DFT results

At the r2SCAN meta-GGA level, RbSb2PO12S2 (space group P-1) shows an electron density of states mass of 2.8 m_e, an effective density of conduction states at 300 K of 1.2e+20 per cm³, a distance to the next conduction band of 0.03 eV, a hole mass of 3.9 m_e, a hole density of states mass of 6.5 m_e and an effective density of valence states at 300 K of 4.2e+20 per cm³. At the r2SCAN meta-GGA level, LiBaScS3 (space group Cmcm) shows an electron density of states mass of 0.64 m_e, an effective density of conduction states at 300 K of 1.3e+19 per cm³, a distance to the next conduction band of 0.46 eV, a hole mass of 0.67 m_e, a hole density of states mass of 0.85 m_e and an effective density of valence states at 300 K of 2e+19 per cm³. At the r2SCAN meta-GGA level, Rb2SeF6 (space group P-3m1) shows an electron density of states mass of 4.0 m_e, an effective density of conduction states at 300 K of 2e+20 per cm³, a distance to the next conduction band of 0.67 eV, a hole mass of 7.2 m_e, a hole density of states mass of 12 m_e and an effective density of valence states at 300 K of 1.1e+21 per cm³. According to r2SCAN meta-GGA, RuBa2RbO5 (space group Immm) has an electron density of states mass of 9.6 m_e, an effective density of conduction states at 300 K of 7.4e+20 per cm³, a distance to the next conduction band of its spin of 0.00 eV, a hole mass of 9.6 m_e, a hole density of states mass of 11 m_e and an effective density of valence states at 300 K of 9.5e+20 per cm³. At the r2SCAN meta-GGA level, CaGe3S4 (space group Cmcm) shows an electron density of states mass of 0.47 m_e, an effective density of conduction states at 300 K of 8.1e+18 per cm³, a distance to the next conduction band of 0.13 eV, a hole mass of 0.19 m_e, a hole density of states mass of 0.27 m_e and an effective density of valence states at 300 K of 3.5e+18 per cm³. At the r2SCAN+U level, V2O3F3 (space group P1) shows an electron density of states mass of 4.0 m_e, an effective density of conduction states at 300 K of 2e+20 per cm³, a distance to the next conduction band of its spin of 0.23 eV, a hole mass of 5.4 m_e, a hole density of states mass of 16 m_e and an effective density of valence states at 300 K of 1.6e+21 per cm³. At the r2SCAN+rVV10 level, C24H16Cl4Hg2N6 (space group P-1) shows an electron density of states mass of 5.6 m_e, an effective density of conduction states at 300 K of 3.3e+20 per cm³, a distance to the next conduction band of 0.28 eV, a hole mass of 4.9 m_e, a hole density of states mass of 6.9 m_e and an effective density of valence states at 300 K of 4.5e+20 per cm³. At the r2SCAN+rVV10 level, Ba3Ga2Bi4 (space group C2/c) shows an electron density of states mass of 0.53 m_e, an effective density of conduction states at 300 K of 9.7e+18 per cm³, a distance to the next conduction band of 0.02 eV, a hole mass of 0.20 m_e, a hole density of states mass of 0.27 m_e and an effective density of valence states at 300 K of 3.5e+18 per cm³.